Compound  Case  Functional  Core-electron binding energy (CEBE) measured from the Fermi level [eV]  Binding energy shift ΔE_B [eV]  Core-level binding energy shift due to initial-state effects [eV]  Final-state screening contribution to the chemical shift [eV]
ZrSi2-type HfGe2  Ge 3d core level, reference: germanium, in space group 227  r²SCAN  29.14  -0.22  0.10  -0.32